Simulation summary

At the DFT-PBEsol level, AuNiO2 (P-4m2) shows a cell volume V of 94.40 Å³ and a number of atoms in the cell of 8. According to CHGNet 0.3.0 (machine-learned potential), TbNi2Ge2 (I4/mmm) has a cell volume V of 162.4 Å³ and a number of atoms in the cell of 10. At the DFT-r2SCAN level, BeCd2ZnS4 (R3m) shows a cell volume V (hexagonal axes) of 504.7 Å³, a number of formula units Z of 3 and a volume per atom of 21.03 Å³. According to PET-OMat-S (machine-learned potential), IrPtSi2 (Pmm2) has a cell volume V of 172.4 Å³, a number of formula units Z of 3 and a volume per atom of 14.37 Å³.